Computed values

HSE06 + spin-orbit coupling predicts that holes in CaAl2Ge2 (P-3m1) has a peak thermoelectric power factor per relaxation time at room temperature of 4.8 ×10¹⁰ W/(m K² s), a peak thermoelectric power factor per relaxation time at 600 K of 16 ×10¹⁰ W/(m K² s) and a peak thermoelectric power factor per relaxation time at 900 K of 29 ×10¹⁰ W/(m K² s).
r²SCAN + spin-orbit coupling gives free holes in yttrium bismuth oxide (YBiO3) (R3c, no. 161) a peak thermoelectric power factor per relaxation time at room temperature of 15 ×10¹⁰ W/(m K² s), a peak thermoelectric power factor per relaxation time at 600 K of 25 ×10¹⁰ W/(m K² s) and a peak thermoelectric power factor per relaxation time at 900 K of 25 ×10¹⁰ W/(m K² s).
HSE06 + spin-orbit coupling predicts that negative charge carriers (e⁻) in NaMg(SO4)F·2H2O (P21/m, no. 11) has a peak thermoelectric power factor per relaxation time at room temperature of 3.0 ×10¹⁰ W/(m K² s), a peak thermoelectric power factor per relaxation time at 600 K of 8.4 ×10¹⁰ W/(m K² s) and a peak thermoelectric power factor per relaxation time at 900 K of 15 ×10¹⁰ W/(m K² s).
HSE06 + spin-orbit coupling gives free holes in scandium aluminum selenide (ScAlSe3) (Ama2, no. 40) a peak thermoelectric power factor per relaxation time at room temperature of 4.9 ×10¹⁰ W/(m K² s), a peak thermoelectric power factor per relaxation time at 600 K of 10 ×10¹⁰ W/(m K² s) and a peak thermoelectric power factor per relaxation time at 900 K of 16 ×10¹⁰ W/(m K² s).
HSE06 + spin-orbit coupling predicts that negative charge carriers (e⁻) in langasite-type Ga5La3O14Sn has a peak thermoelectric power factor per relaxation time at room temperature of 2.6 ×10¹⁰ W/(m K² s), a peak thermoelectric power factor per relaxation time at 600 K of 7.2 ×10¹⁰ W/(m K² s) and a peak thermoelectric power factor per relaxation time at 900 K of 13 ×10¹⁰ W/(m K² s).
HSE06 + spin-orbit coupling predicts that electrons in InGeO3 (C2/c) has a peak thermoelectric power factor per relaxation time at room temperature of 9.0 ×10¹⁰ W/(m K² s), a peak thermoelectric power factor per relaxation time at 600 K of 21 ×10¹⁰ W/(m K² s) and a peak thermoelectric power factor per relaxation time at 900 K of 30 ×10¹⁰ W/(m K² s).